Computed values

Ga2AlIn2Sb5 (space group R3m) / PBEsol / cell volume (hexagonal axes, 30 atoms) 932.0 Å³ / volume per atom 31.07 Å³
Sr2HfSnO6 (space group Fm-3m) / PBEsol / volume of the unit cell (Z = 4) 542.4 Å³
CaLiP (space group P63/mmc) / PBEsol / cell volume (6 atoms) 112.3 Å³
Cd3Zn8 (space group C2/m) / PET-OMat-S (machine-learned potential) / unit cell volume 388.8 Å³ / number of formula units Z 2
MgBeC2N4 (space group C222) / PBEsol / cell volume V (Z = 2) 185.0 Å³
MgCd4Hg3Te8 (space group P3m1) / r2SCAN+D3(BJ) / volume of the unit cell 552.8 Å³ / number of formula units Z 1
Na2Mn3O7 (space group P-1) / r2SCAN+U / unit cell volume (Z = 2) 274.6 Å³
Cs2AgVS4 (space group Fddd) / PBE+D3 / cell volume V 1940 Å³ / number of formula units Z 8